DFT results

YZnPO (space group R-3m)
functional: r²SCAN
∂Pa/∂T at constant strain at room temperature: 3.2 MPa/K
thermal pressure slope ∂Pth/∂T along b at room temperature: 3.2 MPa/K
∂Pc/∂T at constant strain at room temperature: 3.4 MPa/K

Ti2Sr2As2OF2 (space group I4/mmm, No. 139)
functional: r²SCAN
∂Pa/∂T at constant strain at room temperature: 2.9 MPa/K
thermal pressure slope ∂Pth/∂T along b at room temperature: 2.9 MPa/K
∂Pc/∂T at constant strain at room temperature: 2.1 MPa/K

Sc2SeS2 (space group Immm)
functional: r²SCAN
∂Pa/∂T at constant strain at room temperature: 1.9 MPa/K
thermal pressure slope ∂Pth/∂T along b at room temperature: 1.8 MPa/K
∂Pc/∂T at constant strain at room temperature: 1.5 MPa/K

FeCoP (space group Pnma)
functional: r²SCAN
∂Pa/∂T at constant strain at room temperature: 7.3 MPa/K
thermal pressure slope ∂Pth/∂T along b at room temperature: 6.0 MPa/K
∂Pc/∂T at constant strain at room temperature: 8.0 MPa/K

AlInN2 (space group Pna21, No. 33)
functional: r²SCAN
∂Pa/∂T at constant strain at room temperature: 1.9 MPa/K
thermal pressure slope ∂Pth/∂T along b at room temperature: 2.0 MPa/K
∂Pc/∂T at constant strain at room temperature: 1.7 MPa/K